Simulation summary

We ran DFT (r2SCAN) on In3Zn on top of a-Al2O3 (remark: a learned potential made the glass) and found that its vacuum work function of the electrode cleaved from the insulator is 3.914 eV and its W_sep (unrelaxed) is 0.522 J/m2. When crystalline Ti3MoC4 on top of a-HfO2, with 2 interfacial O atoms per nm² is calculated with DFT (r2SCAN) (remark: a learned potential made the glass), the vacuum work function of the electrode cleaved from the insulator is 5.335 eV and the W_sep (unrelaxed) is 3.228 J/m2.